Calculated properties

Formula  Space group  Theory  Result
La$_3$Au$_3$Bi$_4$  I$\bar{4}$3d, no. 220  r2SCAN+rVV10  rms displacement along one axis at 0 K (La) 0.037 Å; rms displacement along one axis at 0 K (Au) 0.037 Å; rms displacement along one axis at 0 K (Bi) 0.033 Å
Na4Zr2Si3O12  R-3c  DFT (r2SCAN)  rms displacement along one axis at 0 K (Na) 0.078 Å; rms displacement along one axis at 0 K (Zr) 0.033 Å; rms displacement along one axis at 0 K (Si) 0.042 Å; rms displacement along one axis at 0 K (O) 0.064 Å